Calculated properties

| compound | symmetry | method | CBM effective mass [m_0] |
|---|---|---|---|
| monoclinic ScPb2NaCl8 | P2/m | r²SCAN+rVV10 | 1.50 |
| orthorhombic Al2InAsSb2 | Imm2 | PBEsol | 0.06 |